Computed values

Formula	Symmetry	Theory	Result
Y3CBi	Cmcm	r²SCAN	hull distance 0.0 meV/atom; E_coh 5.17 eV/atom; ρ 6.65 g cm⁻³; spin-orbit-corrected formation energy per atom -0.703 eV/atom
EuNa2F6	Amm2	r²SCAN	hull distance 38 meV/atom; E_coh 4.15 eV/atom; ρ 4.73 g cm⁻³